CsFe2Se3 (Cmcm) / r²SCAN+rVV10 / modulus of rigidity 12.6 GPa / tensile modulus 31.4 GPa / Poisson's ratio ν 0.24 / theoretical density 4.85 g/cm³ / bulk modulus 18.9 GPa / universal anisotropy index A^U 1.6
BaYSe2F (P4/mmm) / r²SCAN+rVV10 / modulus of rigidity 34.9 GPa / tensile modulus 88.1 GPa / Poisson's ratio ν 0.26 / theoretical density 4.99 g/cm³ / bulk modulus 61.6 GPa / universal anisotropy index A^U 1.2
Ba3Ti2O7 (Fmm2) / DFT (r2SCAN) / modulus of rigidity 53 GPa / tensile modulus 135 GPa
Ni2Pd3 (C2/c) / DFT (r2SCAN) / modulus of rigidity 57 GPa
Sc4ZrCo5 (P4/mmm) / DFT (r2SCAN) / modulus of rigidity 67.4 GPa / tensile modulus 167 GPa / Poisson's ratio ν 0.24 / theoretical density 5.98 g/cm³ / bulk modulus 107 GPa / universal anisotropy index A^U 0.04
alpha-LiGaO2 / DFT (r2SCAN) / modulus of rigidity 87.7 GPa / tensile modulus 218 GPa / Poisson's ratio ν 0.24 / theoretical density 5.13 g/cm³ / bulk modulus 135 GPa / universal anisotropy index A^U 1.5 [measured: LiGaO2 (orthorhombic, point group mm2, Pna21): density 4.187 g/cm³ (single crystal)]
Ba5(AsO4)3Cl apatite / DFT (r2SCAN) / modulus of rigidity 29.7 GPa / tensile modulus 76.5 GPa / Poisson's ratio ν 0.29 / theoretical density 5.02 g/cm³ / bulk modulus 59.5 GPa / universal anisotropy index A^U 0.07
Sr3Pd3Zn (Cmcm) / DFT (r2SCAN) / modulus of rigidity 22.5 GPa / tensile modulus 59.0 GPa / Poisson's ratio ν 0.31 / theoretical density 6.13 g/cm³ / bulk modulus 51.2 GPa / universal anisotropy index A^U 0.13
La2NiIrO6 (P21/c) / r²SCAN+U / modulus of rigidity 55.3 GPa / tensile modulus 150 GPa / Poisson's ratio ν 0.35 / theoretical density 8.34 g/cm³ / bulk modulus 170 GPa / universal anisotropy index A^U 0.95
cubic antiperovskite Sr3PN / r²SCAN+rVV10 / modulus of rigidity 44 GPa / tensile modulus 105 GPa
Cs2Ni3PdTe4 (C222) / DFT (r2SCAN) / modulus of rigidity 21 GPa / tensile modulus 52 GPa
CaAg4In (F-43m) / DFT (r2SCAN) / modulus of rigidity 27.1 GPa / tensile modulus 72.6 GPa / Poisson's ratio ν 0.34 / theoretical density 7.95 g/cm³ / bulk modulus 75.5 GPa / universal anisotropy index A^U 0.35
Ba2CaAg3Sn4 (P-4m2) / DFT (r2SCAN) / modulus of rigidity 15.1 GPa / tensile modulus 40.8 GPa / Poisson's ratio ν 0.35 / theoretical density 6.39 g/cm³ / bulk modulus 46.0 GPa / universal anisotropy index A^U 0.93
Cu6GeMoS8 (P63mc) / DFT (r2SCAN) / modulus of rigidity 28.8 GPa / tensile modulus 75.5 GPa / Poisson's ratio ν 0.31 / theoretical density 4.45 g/cm³ / bulk modulus 66.5 GPa / universal anisotropy index A^U 0.11
C4H6N7NaO2 (P21/c) / r²SCAN+rVV10 / modulus of rigidity 11.0 GPa / tensile modulus 28.3 GPa / Poisson's ratio ν 0.29 / theoretical density 1.84 g/cm³ / bulk modulus 21.1 GPa / universal anisotropy index A^U 2.6
Ba3NiO4 (R-3) / r²SCAN+U / modulus of rigidity 34 GPa / tensile modulus 90 GPa
orthorhombic perovskite PrRhO3 / DFT (r2SCAN) / modulus of rigidity 67.8 GPa / tensile modulus 183 GPa / Poisson's ratio ν 0.35 / theoretical density 7.83 g/cm³ / bulk modulus 197 GPa / universal anisotropy index A^U 1.2
Sc2Ni2Sn (Immm) / DFT (r2SCAN) / modulus of rigidity 32.8 GPa / tensile modulus 89.9 GPa / Poisson's ratio ν 0.37 / theoretical density 6.33 g/cm³ / bulk modulus 112 GPa / universal anisotropy index A^U 1.9
CaMnP4O12 (C2/c) / r²SCAN+U / modulus of rigidity 27.1 GPa / tensile modulus 68.8 GPa / Poisson's ratio ν 0.27 / theoretical density 2.83 g/cm³ / bulk modulus 48.1 GPa / universal anisotropy index A^U 1.5
ZnTiAs2O6 (Cm) / DFT (r2SCAN) / modulus of rigidity 26.9 GPa / tensile modulus 71.7 GPa / Poisson's ratio ν 0.33 / theoretical density 4.37 g/cm³ / bulk modulus 55.1 GPa / universal anisotropy index A^U 3.2
Sc3CuZn3Si2 (P-62m) / DFT (r2SCAN) / modulus of rigidity 77.4 GPa / tensile modulus 187 GPa / Poisson's ratio ν 0.21 / theoretical density 5.15 g/cm³ / bulk modulus 107 GPa / universal anisotropy index A^U 0.23
Fe2AgAl3 (P4/mmm) / DFT (r2SCAN) / modulus of rigidity 70.3 GPa / tensile modulus 176 GPa / Poisson's ratio ν 0.25 / theoretical density 6.20 g/cm³ / bulk modulus 116 GPa / universal anisotropy index A^U 0.70
Ag2ZrTe3 (C2/m) / r²SCAN+rVV10 / modulus of rigidity 18 GPa / tensile modulus 47 GPa
CuRhS2 (R-3m) / DFT (r2SCAN) / modulus of rigidity 29.0 GPa / tensile modulus 79.9 GPa / Poisson's ratio ν 0.38 / theoretical density 5.27 g/cm³ / bulk modulus 102 GPa / universal anisotropy index A^U 4.2